Computed values

* monoclinic InTiSnCl₆ (space group #5): r2SCAN+U+rVV10 cell volume per atom 28.2 Å3/atom